Task: estimate the r2SCAN+rVV10 result for trigonal ordered RbYTe1.5Se0.5 in P3m1, no. 156.
Answer: volume 35.0 Å³/atom

Q: What does LDA give for tetragonal ordered Ba0.5Sr0.5WO4 in I-4, no. 82?
A: The volume is 14.9 Å³/atom.

Q: What does PBEsol give for monoclinic ordered In0.75Ga0.25Te0.5S0.5 in Pm, no. 6?
A: The volume is 26.6 Å³/atom.

Q: What does r²SCAN give for tetragonal ordered Hf0.2Zr0.8N in I4/m, no. 87?
A: The volume is 12.0 Å³/atom.